CuAl2-type Mn2B
functional: r2SCAN meta-GGA
volume of the unit cell (Z = 4): 111.8 Å³
volume per atom: 9.320 Å³

LaSc4Al2N7 (space group I4mm)
functional: PET-MAD-S 1.6 (machine-learned potential)
volume of the unit cell (Z = 2): 327.9 Å³
volume per atom: 11.71 Å³

Sn2TaNb3Ge4Sb2 (space group I4mm)
functional: SevenNet-l3i5 (machine-learned potential)
volume of the unit cell (24 atoms): 457.8 Å³

Mg2Hf2Ti (space group I4/mmm)
functional: MACE-MPA-0 (machine-learned potential)
volume of the unit cell (Z = 2): 211.4 Å³

ErIrGe3 (space group I4mm)
functional: r2SCAN meta-GGA
volume of the unit cell: 190.9 Å³
number of atoms in the cell: 10

Cr2ReO6 (space group P42/mnm)
functional: DFT (PBE)
volume of the unit cell (18 atoms): 185.2 Å³
volume per atom: 10.29 Å³

GdRhIn5 (space group P4/mmm)
functional: PET-OMat-S (machine-learned potential)
volume of the unit cell (7 atoms): 165.8 Å³

Ba2CaSb2 (space group P-3m1)
functional: DFT-LDA
volume of the unit cell: 190.5 Å³
number of atoms in the cell: 5